{"compound": "rhombohedral CdHg3ZnS5", "space_group": "R3m", "method": "DFT-HSE06", "conventional cell volume (hexagonal axes) [Å³]": 739.1, "number of formula units Z": 3}
{"compound": "LaNiO2", "space_group": "P4/mmm", "method": "r2SCAN+U+rVV10", "conventional cell volume [Å³]": 52.44, "number of formula units Z": 1}
{"compound": "Pb4CdTe2Se3", "space_group": "Cm", "method": "PET-OMat-S (machine-learned potential)", "conventional cell volume (Z = 2) [Å³]": 615.5}
{"compound": "trigonal AuBiSe2", "space_group": "P3m1", "method": "DFT-PBE", "conventional cell volume (4 atoms) [Å³]": 126.9}